orthorhombic SrScO(BO3) [Pnma, No. 62]
functional: HSE06 hybrid DFT
theoretical minimum direct band gap: 5.94 eV
theoretical SOC-corrected band gap: 5.94 eV

rhombohedral Sr2BN2Br [R-3m, No. 166]
functional: r2SCAN meta-GGA
formation enthalpy: -1.61 eV per atom

tetragonal LaZnSnH [P4/nmm, No. 129]
functional: r2SCAN meta-GGA
electronic DOS at the Fermi energy: 0.083 per eV per atom

orthorhombic Pd4Ge [Cmmm, No. 65]
functional: r2SCAN meta-GGA
formation enthalpy: -0.34 eV per atom

Sc4AlN3 [P63/mmc]
functional: r2SCAN meta-GGA
electric field gradient V_zz at Al: -5.51 ×10²¹ V/m²
EFG asymmetry parameter η at the Al site: 0.00
absolute value of eQV_zz/h at the aluminum nucleus: 19.5 MHz
highest ν_NQR(Al): 5.86 MHz

Sc2MnSi3 [P63/mmc]
functional: r2SCAN meta-GGA
absorption cross section per unit volume of a small sphere in water from 400 to 700 nm: 12 μm²/μm³
absorption cross section per unit volume of a small sphere in water from 700 to 1350 nm: 6.5 μm²/μm³

cubic Zn2Ge3O8 [P4332, No. 212], conduction electrons
functional: HSE06+SOC
Seebeck coefficient at 600 K and a carrier concentration of 1e+18 cm⁻³: -429 μV/K
Seebeck coefficient at 600 K and a carrier concentration of 1e+19 cm⁻³: -237 μV/K
Seebeck coefficient at 600 K and a carrier concentration of 1e+20 cm⁻³: -83 μV/K

Mg5TeSe3S [P3m1], (0001) surface
functional: r2SCAN meta-GGA
remark: may be polar
surface formation energy: 0.63 J/m2